Computed values

[PBE] CeOsSi2 (Immm): cell volume V = 592.3 Å³, number of formula units Z = 8, volume per atom = 18.51 Å³
[r2SCAN+rVV10] N₂S₃Sm₄ (#12): cell volume V = 405.7 Å³, number of formula units Z = 2